{"compound": "CdIn2S4", "space_group": "Fd-3m", "system": "temperature: 300", "method": "Boltzmann equation in PET-MAD, on a structure that the potential relaxed and DFT didn't", "average κ_L at 300 K (MLIP, BTE) [W/(m·K)]": 4.65, "highest principal lattice thermal conductivity at 300 K from the Peierls–Boltzmann equation with a machine-learned force field [W/(m·K)]": 4.65, "lowest directional lattice thermal conductivity at 300 K from the Boltzmann transport equation with a machine-learning interatomic potential [W/(m·K)]": 4.65, "ratio of largest to smallest principal lattice thermal conductivity at 300 K from the phonon Boltzmann equation with a machine-learnt potential": 1.00, "average lattice thermal conductivity without isotope scattering at 300 K from the Boltzmann transport equation with a machine-learned interatomic potential [W/(m·K)]": 4.67, "average phonon linewidth-to-frequency ratio at 300 K from the Boltzmann transport equation with a machine-learned interatomic potential [%]": 2.43}
{"compound": "ZrSnO4", "space_group": "#47", "system": "temperature: 300", "method": "Boltzmann equation in PET-MAD, on a structure that the potential relaxed and DFT didn't", "average κ_L at 300 K (MLIP, BTE) [W/(m·K)]": 23.11, "highest principal lattice thermal conductivity at 300 K from the Peierls–Boltzmann equation with a machine-learned force field [W/(m·K)]": 31.79, "lowest directional lattice thermal conductivity at 300 K from the Boltzmann transport equation with a machine-learning interatomic potential [W/(m·K)]": 18.76, "ratio of largest to smallest principal lattice thermal conductivity at 300 K from the phonon Boltzmann equation with a machine-learnt potential": 1.69, "average lattice thermal conductivity without isotope scattering at 300 K from the Boltzmann transport equation with a machine-learned interatomic potential [W/(m·K)]": 23.78, "average phonon linewidth-to-frequency ratio at 300 K from the Boltzmann transport equation with a machine-learned interatomic potential [%]": 1.30}